1. Bi3 Cr2 Ga3 O12 (Ia-3d): r²SCAN+U volume of the conventional unit cell 1973 Å³, number of atoms in the cell 160
2. Al2 Cu3 O6 Y1 (C2/m): MACE-MPA-0 (machine-learned potential) conventional cell volume (Z = 2) 285.2 Å³, volume per atom 11.88 Å³